DFT results

1. RhZrGe (P-62m): DFT-r2SCAN bare plasma frequency ω<sub>pl</sub> 2.73 eV, root-mean-square Fermi velocity 2.63 ×10⁵ m/s, electrical resistivity times electron MFP 18.7 ×10⁻¹⁶ Ω m², ω<sub>p</sub>,min 2.35 eV, maximum plasma frequency 3.37 eV, resistivity × MFP along the best axis 13.6 ×10⁻¹⁶ Ω m²
2. BiKCs<sub>2</sub>F<sub>6</sub> (Fm-3m): DFT-r2SCAN formation energy relative to the convex hull 5 meV atom⁻¹, crystal binding energy relative to isolated atoms 3.83 eV/atom, crystallographic density D<sub>x</sub> 4.73 g cm⁻³, formation energy with SOC -2.795 eV/atom
3. La6PdAg5 (Cmmm): DFT-r2SCAN optical reflectivity R at 450 nm 47 %, optical reflectivity R at 550 nm 51 %, optical reflectivity R at 633 nm 47 %, optical reflectivity R at 650 nm 50 %
4. InZnPtSc (F-43m): DFT-r2SCAN ε<sub>2</sub>^inter(0.5 eV) 2.0, ε<sub>2</sub>^inter(0.75 eV) 4.9, ε<sub>2</sub>^inter(1 eV) 25, ε<sub>2</sub>^inter(1.25 eV) 59, ε<sub>2</sub>^inter(1.5 eV) 42, ε<sub>2</sub>^inter(2 eV) 14
5. Zr2CoH5 (P4/ncc): DFT-r2SCAN modulus of rigidity 76.6 GPa, Young modulus 195 GPa, lateral contraction ratio ν 0.27, crystallographic density D<sub>x</sub> 6.10 g cm⁻³, bulk modulus 144 GPa, universal anisotropy factor A<sub>U</sub> 0.08
6. MnCr<sub>2</sub>GeN (I4/mcm): DFT-r2SCAN optical reflectivity R at 450 nm 47 %, optical reflectivity R at 550 nm 48 %, optical reflectivity R at 633 nm 49 %, optical reflectivity R at 650 nm 49 %
7. Mn<sub>3</sub>Mo<sub>3</sub>Si<sub>2</sub> (R32): DFT-r2SCAN ρλ figure of merit along the worst transport axis 19.6 ×10⁻¹⁶ Ω m²
8. InNb<sub>2</sub>N (P6<sub>3</sub>/mmc), spin-orbit: if heavy: r²SCAN with the coupling to phonons electronic heat capacity coefficient calculated with r2SCAN, after any correction for spin-orbit interaction 8.27 mJ/(mol K²)
9. SnPbSr<sub>2</sub>O<sub>6</sub> (P2<sub>1</sub>/c), external pressure of 4 GPa: DFT-r2SCAN minimum optical phonon frequency ω<sub>min</sub> at the Γ point (imaginary modes negative) 85.62 cm-1
10. amorphous (ZnO)<sub>0.565</sub>(Ga<sub>2</sub>O<sub>3</sub>)<sub>0.13</sub>(SnO<sub>2</sub>)<sub>0.169</sub>(WO<sub>3</sub>)<sub>0.136</sub>: r²SCAN+rVV10 (remark: a learned potential made the glass; this method failed its lab check; its conductivities tend to be low) thermal conductivity (Allen-Feldman, 100 K) 0.424 W m⁻¹ K⁻¹, thermal conductivity (Allen-Feldman, 150 K) 0.549 W m⁻¹ K⁻¹, thermal conductivity (Allen-Feldman, 200 K) 0.631 W m⁻¹ K⁻¹, thermal conductivity (Allen-Feldman, 250 K) 0.687 W m⁻¹ K⁻¹, thermal conductivity (Allen-Feldman, 400 K) 0.775 W m⁻¹ K⁻¹, thermal conductivity (Allen-Feldman, 500 K) 0.802 W m⁻¹ K⁻¹
11. MnGeTe<sub>3</sub> (R-3), spins antiparallel between neighbouring (10-10) planes: rev-vdW-DF2 crystallographic density D<sub>x</sub> 6.233 g cm⁻³, avg. NN distance r<sub>NN</sub> 2.632 Å
12. Sc<sub>2</sub>TeSe<sub>2</sub> (Immm), Mg<sub>Sc</sub>, growth conditions giving the lowest defect formation energy: r²SCAN+rVV10 with HSE06 band edges E<sub>form</sub> at the VBM (q = 0) 1.02 eV, E<sub>form</sub> at the VBM (q = -1) 1.03 eV